{"compound": "Ir3Ni4", "space_group": "Imm2", "method": "SevenNet-0 (machine-learned potential)", "conventional cell volume (Z = 2) [Å³]": 176.9}
{"compound": "HfCo2B2", "space_group": "I4/mmm", "method": "DFT (LDA)", "unit cell volume [Å³]": 96.58, "number of atoms in the cell": 10, "volume per atom [Å³]": 9.658}